DFT results

With GGA-PBEsol, we obtain for Ti₃N₂ (space group R3̄c, No. 167) a volume of the unit cell (hexagonal axes, 30 atoms) of 327.0 Å³ and a volume per atom of 10.90 Å³.